Mg2GeSiN4 (Pmn21) (at 600 K) was studied in r²SCAN, where its phonon frequency below which 50% of the heat is carried equals 100 cm-1 and its phonon frequency below which 90% of the heat is carried equals 255 cm-1.
rock-salt lead selenide (+1.2% biaxial strain in the (110) plane) was studied in GGA-PBEsol, where its minimum optical phonon frequency ω_min at the Γ point (imaginary modes negative) equals 32.30 cm-1.